Calculated properties

compound, symmetry, system, theory, calculated band gap with spin-orbit coupling [eV], calculated least direct gap [eV], calculated gap bowing [eV]
ZrSe1.125S1.875, P21/m, random alloy, hybrid DFT (HSE06), 1.65, 1.76, 0.34